TaO2(ClO2) (P21) was studied in r²SCAN, where its conventional cell volume (Z = 2) equals 179.6 Å³.
Within r²SCAN, Zr₂W₃Si₄ (C2/m) is found to have a conventional cell volume (18 atoms) of 285.2 Å³.
Al₃MnNiPtZr₃ (P6̄) was studied in mBEEF, where its conventional cell volume equals 145.9 Å³ and its number of formula units Z equals 1.
Ni₄Co₄RuCu (P2/m) was studied in HSEsol, where its conventional cell volume (10 atoms) equals 112.7 Å³ and its volume per atom equals 11.27 Å³.
Within r²SCAN, Ni₃Rb₂Se₄ (Fddd) is found to have a conventional cell volume of 1796 Å³ and a number of formula units Z of 8.
Within r2SCAN+rVV10, La5AuTe4 (I4/m) is found to have a conventional cell volume of 662.0 Å³ and a number of atoms in the cell of 20.
Within r2SCAN+rVV10, In16BiAs15 (I-43m) is found to have a conventional cell volume of 1835 Å³, a number of atoms in the cell of 64 and a volume per atom of 28.67 Å³.
Cr₃GaTe₈ (R3̄m) was studied in r2SCAN+rVV10, where its conventional cell volume (hexagonal axes) equals 1994 Å³, its number of formula units Z equals 6 and its volume per atom equals 27.70 Å³.
B2 ScPt (Pm-3m) was studied in GGA-PBEsol, where its conventional cell volume (2 atoms) equals 34.64 Å³.
B8 magnesium telluride was studied in AM05, where its conventional cell volume equals 103.6 Å³ and its number of atoms in the cell equals 4.
Within r²SCAN, AlRhCaSi₂ (P4/nmm) is found to have a conventional cell volume of 176.1 Å³ and a number of atoms in the cell of 10.
Within HSE, YCuSeS (P3m1) is found to have a conventional cell volume (Z = 1) of 88.60 Å³.
BiInTa₈ (I4mm) was studied in r2SCAN+rVV10, where its conventional cell volume equals 399.0 Å³ and its number of atoms in the cell equals 20.
Within GGA-PBEsol, δ-MoN (P63mc) is found to have a conventional cell volume (Z = 8) of 157.5 Å³.
Within SevenNet-0 (machine-learned potential), K3VS2Se2 (Cmm2) is found to have a conventional cell volume (16 atoms) of 958.7 Å³.
Within MACE-MPA-0 (machine-learned potential), BaHfAs2O8 (C2/m) is found to have a conventional cell volume of 401.3 Å³, a number of formula units Z of 2 and a volume per atom of 16.72 Å³.